DFT results

Q: What does r²SCAN give for Sr$_{6}$PtAu$_{2}$ (P2$_{1}$/c)?
A: The cell volume per atom is 37.8 Å³/atom.

Task: estimate the PBE0 result for Lu$_{3}$TaO$_{7}$ (C222$_{1}$).
Answer: calculated E$_{g}$^dir 6.06 eV, calculated energy gap including spin-orbit interaction 5.83 eV, theoretical density 9.62 g cm⁻³ and decomposition energy ΔE$_{d}$ (compound minus competing phases) 10 meV atom⁻¹